compound  symmetry  theory  result
orthorhombic EuY3Se4  Pmmm  r2SCAN meta-GGA  energy above hull (E_hull) 12 meV per atom; cohesive energy 5.17 eV/atom; density of states at the Fermi level 0.44 per eV per atom; unrenormalized Sommerfeld coefficient γ0 8.32 mJ/(mol K²); mass density 6.15 g/cc
rhombohedral Ru3Co2Ni2  R-3m  PBEsol+DMFT  linear specific heat coefficient γ 41.244 mJ/(mol K²)
rhombohedral Hf3O  R32  r2SCAN meta-GGA  energy above hull (E_hull) 8 meV per atom; cohesive energy 6.94 eV/atom; density of states at the Fermi level 0.29 per eV per atom; unrenormalized Sommerfeld coefficient γ0 2.76 mJ/(mol K²); mass density 13.37 g/cc; formation energy per atom including spin-orbit coupling -1.456 eV/atom
tetragonal CaNi2P2  I4/mmm  DFT (PBEsol)  lowest zone-center optical phonon frequency (negative if imaginary) 142.1 cm⁻¹; linear CTE α_avg (300 K) 12.84 ppm/K; Gruneisen gamma at 300 K 1.865; heat capacity Cp at 300 K 115.25 J/(mol K); S(298.15 K) 129.50 J/(mol K)